{"compound": "PdGe (palladium germanide)", "space_group": "P6₃/mmc", "method": "r2SCAN meta-GGA", "reflectance (450 nm) [%]": 58, "reflectance (550 nm) [%]": 60, "reflectance (633 nm) [%]": 60, "reflectance (650 nm) [%]": 61}
{"compound": "Rb₃Mn₂Br₄Cl₃", "space_group": "Immm", "method": "r2SCAN+U+rVV10", "energy above hull [meV/atom]": 10, "density [g/cm³]": 3.65}
{"compound": "PoSe₂", "space_group": "C2/m", "method": "PET-MAD-S 1.6+D3(BJ) (machine-learned potential)", "volume [Å³/atom]": 29.5}
{"compound": "Cs₃BiF₇ (cesium bismuth fluoride)", "space_group": "Cm", "method": "r2SCAN shifted to the HSE06 gap", "direct absorption at 589 nm [per μm]": 0.00}